{"formula": "CoNi₂B", "sg": "#63", "xc": "DFT (r2SCAN)", "average Co Bader charge [e]": 0.31, "average Ni Bader charge [e]": -0.02, "average B Bader charge [e]": -0.27}
{"formula": "BiSbP", "sg": "#2", "xc": "r2SCAN+rVV10", "average Bi Bader charge [e]": 0.28, "average Sb Bader charge [e]": 0.13, "average P Bader charge [e]": -0.41}
{"formula": "C₇H₅FeNO₅", "sg": "#14", "xc": "r2SCAN+rVV10", "average N Bader charge [e]": -1.34, "average H Bader charge [e]": 0.31, "average Fe Bader charge [e]": 1.64, "average C Bader charge [e]": 0.64, "average O Bader charge [e]": -1.26}
{"formula": "BaSrYSbO6", "sg": "P222", "xc": "DFT (r2SCAN)", "average Ba Bader charge [e]": 1.58, "average Sr Bader charge [e]": 1.64, "average Y Bader charge [e]": 2.22, "average Sb Bader charge [e]": 3.06, "average O Bader charge [e]": -1.41}
{"formula": "Sr₂Pb₂SmCu₃O₈", "sg": "#123", "xc": "r2SCAN+U", "average Sr Bader charge [e]": 1.62, "average Pb Bader charge [e]": 1.17, "average Sm Bader charge [e]": 2.18, "average Cu Bader charge [e]": 0.90, "average O Bader charge [e]": -1.31}
{"formula": "La₈Ir₃PdAu₄", "sg": "#166", "xc": "DFT (r2SCAN)", "average La Bader charge [e]": 1.48, "average Ir Bader charge [e]": -1.84, "average Pd Bader charge [e]": -1.44, "average Au Bader charge [e]": -1.23}
{"formula": "Ca₄NiO₆", "sg": "#167", "xc": "r2SCAN+U", "average Ca Bader charge [e]": 1.56, "average Ni Bader charge [e]": 1.44, "average O Bader charge [e]": -1.28}
{"formula": "Ba₂InGa₃Al₄", "sg": "#115", "xc": "DFT (r2SCAN)", "average Ba Bader charge [e]": 1.18, "average In Bader charge [e]": -0.85, "average Ga Bader charge [e]": -1.32, "average Al Bader charge [e]": 0.61}
{"formula": "CaLaPd₄In₂", "sg": "#187", "xc": "DFT (r2SCAN)", "average Ca Bader charge [e]": 1.40, "average La Bader charge [e]": 1.55, "average Pd Bader charge [e]": -0.88, "average In Bader charge [e]": 0.28}
{"formula": "La₂Rh₂Ir₃B₄", "sg": "#69", "xc": "DFT (r2SCAN)", "average La Bader charge [e]": 1.58, "average Rh Bader charge [e]": -0.28, "average Ir Bader charge [e]": -0.82, "average B Bader charge [e]": -0.03}
{"formula": "(H₃O)UVO₆", "sg": "#14", "xc": "r2SCAN+rVV10", "average U Bader charge [e]": 3.06, "average V Bader charge [e]": 2.27, "average O Bader charge [e]": -1.05, "average H Bader charge [e]": 0.67}
{"formula": "Sr₂Pd₃Si₅", "sg": "#72", "xc": "DFT (r2SCAN)", "average Sr Bader charge [e]": 1.36, "average Pd Bader charge [e]": -0.93, "average Si Bader charge [e]": 0.01}
{"formula": "Zr6MoIn5", "sg": "P2/m", "xc": "DFT (r2SCAN)", "average Zr Bader charge [e]": 0.97, "average Mo Bader charge [e]": -1.11, "average In Bader charge [e]": -0.94}
{"formula": "ScInS₂", "sg": "#166", "xc": "DFT (r2SCAN)", "average Sc Bader charge [e]": 1.86, "average In Bader charge [e]": 0.70, "average S Bader charge [e]": -1.28}
{"formula": "Pd2ZnAl4", "sg": "P4/mmm", "xc": "DFT (r2SCAN)", "average Pd Bader charge [e]": -3.05, "average Zn Bader charge [e]": -0.23, "average Al Bader charge [e]": 1.58}
{"formula": "YScNi2Sb2", "sg": "Pm", "xc": "DFT (r2SCAN)", "average Y Bader charge [e]": 1.62, "average Sc Bader charge [e]": 1.55, "average Ni Bader charge [e]": -0.80, "average Sb Bader charge [e]": -0.79}
{"formula": "V₄WIr₅", "sg": "#123", "xc": "DFT (r2SCAN)", "average V Bader charge [e]": 1.20, "average W Bader charge [e]": 0.92, "average Ir Bader charge [e]": -1.14}
{"formula": "C₂₆H₄₂Si₂", "sg": "#2", "xc": "r2SCAN+rVV10", "average Si Bader charge [e]": 2.89, "average H Bader charge [e]": 0.00}
{"formula": "LiPbRu₂O₈", "sg": "#12", "xc": "DFT (r2SCAN)", "average Li Bader charge [e]": 0.92, "average Pb Bader charge [e]": 1.58, "average Ru Bader charge [e]": 2.19, "average O Bader charge [e]": -0.86}
{"formula": "plutonium disilicide", "sg": "#191", "xc": "DFT (r2SCAN)", "average Pu Bader charge [e]": 1.23, "average Si Bader charge [e]": -0.61}
{"formula": "Mg₂ScTaO₆", "sg": "#146", "xc": "DFT (r2SCAN)", "average Mg Bader charge [e]": 1.76, "average Sc Bader charge [e]": 2.11, "average Ta Bader charge [e]": 3.01, "average O Bader charge [e]": -1.44}
{"formula": "PbB₁₂H₁₂", "sg": "#159", "xc": "DFT (r2SCAN)", "average Pb Bader charge [e]": 1.41, "average B Bader charge [e]": 0.50, "average H Bader charge [e]": -0.62}
{"formula": "Sc₂CrF₈", "sg": "#12", "xc": "r2SCAN+U", "average Sc Bader charge [e]": 2.26, "average Cr Bader charge [e]": 1.65, "average F Bader charge [e]": -0.77}
{"formula": "Mg4Ga2Sn3", "sg": "P-1", "xc": "DFT (r2SCAN)", "average Mg Bader charge [e]": 1.51, "average Ga Bader charge [e]": -1.05, "average Sn Bader charge [e]": -1.32}
{"formula": "ScAgBi₂", "sg": "#123", "xc": "DFT (r2SCAN)", "average Sc Bader charge [e]": 1.47, "average Ag Bader charge [e]": -0.26, "average Bi Bader charge [e]": -0.60}
{"formula": "HfCrC", "sg": "#189", "xc": "DFT (r2SCAN)", "average Hf Bader charge [e]": 1.56, "average Cr Bader charge [e]": 0.30, "average C Bader charge [e]": -1.85}
{"formula": "ScMg₂", "sg": "#12", "xc": "DFT (r2SCAN)", "average Mg Bader charge [e]": -0.05}
{"formula": "Sc2Pt2SbAs", "sg": "Pm", "xc": "DFT (r2SCAN)", "average Sc Bader charge [e]": 1.66, "average Pt Bader charge [e]": -1.41, "average Sb Bader charge [e]": -0.05, "average As Bader charge [e]": -0.44}
{"formula": "C₁₂H₁₂Br₂CdN₄O₆", "sg": "#43", "xc": "r2SCAN+rVV10", "average Cd Bader charge [e]": 1.19, "average C Bader charge [e]": 0.20, "average O Bader charge [e]": -0.53, "average N Bader charge [e]": -0.17, "average H Bader charge [e]": 0.12, "average Br Bader charge [e]": -0.60}
{"formula": "YZr2Ga", "sg": "Cmcm", "xc": "DFT (r2SCAN)", "average Y Bader charge [e]": 1.55, "average Zr Bader charge [e]": 0.25, "average Ga Bader charge [e]": -2.06}
{"formula": "BaGd₂NiO₅", "sg": "#71", "xc": "r2SCAN+U", "average Ba Bader charge [e]": 1.55, "average Gd Bader charge [e]": 2.08, "average Ni Bader charge [e]": 1.25, "average O Bader charge [e]": -1.39}
{"formula": "Ba₄Pt₉In₁₃", "sg": "#187", "xc": "DFT (r2SCAN)", "average Ba Bader charge [e]": 1.30, "average Pt Bader charge [e]": -1.29, "average In Bader charge [e]": 0.50}